[r2SCAN+rVV10] At7Nb3Te in #156: hull distance = 0.0 meV/atom, crystallographic density Dx = 8.23 g/cm³, SOC-corrected formation energy = -0.331 eV atom⁻¹, DOS at EF with SOC = 0.07 per eV per atom
[r2SCAN+U+rVV10] Br6CoKY in #5: hull distance = 38 meV/atom, crystallographic density Dx = 3.77 g/cm³
[r²SCAN] BeHgSe2 in #33: hull distance = 30 meV/atom, crystal binding energy relative to isolated atoms = 2.90 eV atom⁻¹, crystallographic density Dx = 6.81 g/cm³, SOC-corrected formation energy = -0.577 eV atom⁻¹
[r²SCAN] K2InPu3O12 in C2: hull distance = 120 meV/atom, crystal binding energy relative to isolated atoms = 5.01 eV atom⁻¹, crystallographic density Dx = 5.67 g/cm³, SOC-corrected formation energy = -2.438 eV atom⁻¹
[r²SCAN] NaPtPS4 in I4/mcm: hull distance = 12 meV/atom, crystal binding energy relative to isolated atoms = 3.80 eV atom⁻¹, crystallographic density Dx = 3.76 g/cm³, SOC-corrected formation energy = -0.655 eV atom⁻¹
[r2SCAN+U] Be2CrF8Tl in #148: hull distance = 13 meV/atom, crystallographic density Dx = 4.41 g/cm³, SOC-corrected formation energy = -3.091 eV atom⁻¹
[r2SCAN+U] Ag2FeNpO6 in #12: hull distance = 52 meV/atom, crystallographic density Dx = 8.16 g/cm³, SOC-corrected formation energy = -1.730 eV atom⁻¹
[r²SCAN] Ba2LaInO5 in Cmc21: hull distance = 53 meV/atom, crystal binding energy relative to isolated atoms = 5.50 eV atom⁻¹, crystallographic density Dx = 6.39 g/cm³
[r²SCAN] rock-salt NSc: hull distance = 0.0 meV/atom, crystal binding energy relative to isolated atoms = 6.59 eV atom⁻¹, crystallographic density Dx = 4.30 g/cm³; vs lab value: cohesive energy = 6.7 eV per atom (rock-salt), density = 4.21 g/cm³ (cubic, theoretical (fully dense) density)
[r2SCAN+U] K2O14Pu3Te2 in #2: hull distance = 75 meV/atom, crystallographic density Dx = 6.04 g/cm³
[r2SCAN+rVV10] Cl6CuFr in #2: hull distance = 57 meV/atom, crystallographic density Dx = 3.48 g/cm³, SOC-corrected formation energy = -0.931 eV atom⁻¹
[r²SCAN] Ag2CrO4 in #121: hull distance = 52 meV/atom, crystal binding energy relative to isolated atoms = 4.06 eV atom⁻¹, crystallographic density Dx = 4.59 g/cm³; vs lab value: Ag2CrO4 (Pnma): density = 5.6 g/cm³
[r²SCAN] LiSb(BO3)2 in P21/c: hull distance = 39 meV/atom, crystal binding energy relative to isolated atoms = 5.53 eV atom⁻¹, crystallographic density Dx = 4.15 g/cm³, SOC-corrected formation energy = -2.172 eV atom⁻¹
[r2SCAN+rVV10] C11H22INO2 in #4: hull distance = 117 meV/atom, crystal binding energy relative to isolated atoms = 4.26 eV atom⁻¹, crystallographic density Dx = 1.70 g/cm³, SOC-corrected formation energy = -0.258 eV atom⁻¹
[r²SCAN] AsCsF4O in #14: hull distance = 0.0 meV/atom, crystal binding energy relative to isolated atoms = 3.86 eV atom⁻¹, crystallographic density Dx = 4.21 g/cm³
[r²SCAN] TiRuZn4 in F-43m: hull distance = 10 meV/atom, crystal binding energy relative to isolated atoms = 3.11 eV atom⁻¹, crystallographic density Dx = 8.38 g/cm³